First-principles data

K2MnBr5 (space group I4mm) was studied in r²SCAN+U+rVV10, where its energy above hull equals 71 meV/atom and its density equals 3.35 g/cm³.
silver antimonate (AgSbO$_3$) (space group C2/m, #12) was studied in DFT-r2SCAN, where its electrons per atom (filled shells, Ag 4d) equals 9.9, its band centre from the valence band top (filled shells, Ag 4d) equals -1.68 eV, its electrons per atom (filled shells, Sb 5s) equals 0.7, its band centre from the valence band top (filled shells, Sb 5s) equals -9.05 eV, its electrons per atom (filled shells, Sb 5p) equals 1.1 and its band centre from the valence band top (filled shells, Sb 5p) equals -5.65 eV.
Within DFT-HSE06, Ca$_3$H$_5$Br (space group Cmcm, #63) is found to have a calculated least direct gap of 3.58 eV and a calculated band gap with spin-orbit coupling of 3.11 eV.
Substitutional S on the O site (S$_{\mathrm{O}}$) in palmierite-type strontium phosphate (Wyckoff 6c, x = 0, y = 0, z = 0.33) was studied in r²SCAN with HSE06 band edges, where its emission width at 300 K (electron capture at charge +2) equals 1.13 eV.
Within DFT-r2SCAN, LiInO2 (space group Pna21) is found to have a bulk modulus of 74 GPa.
Within r²SCAN with spin–orbit coupling, hole-type charge carriers in Bi$_2$O$_6$S (space group C2/c, #15) is found to have a Seebeck coefficient at 900 K (doping 1e+18 per cm³) of 751 μV/K, a Seebeck coefficient at 900 K (doping 1e+19 per cm³) of 553 μV/K, a Seebeck coefficient at 900 K (doping 1e+20 per cm³) of 356 μV/K and a Seebeck coefficient at 900 K (doping 1e+21 per cm³) of 168 μV/K.
Within r²SCAN+U, In$_2$Ni$_2$O$_5$ (space group P-1, #2) is found to have a formation energy of -1.56 eV/atom.
Within DFT-HSE06, a Cu interstitial (Cu$_{\mathrm{i}}$) in I-copper tungsten sulfide (space group I-42m, #121) is found to have a transition level above valence band (+1/0) of 1.88 eV and a transition level below conduction band (+1/0) of 0.45 eV.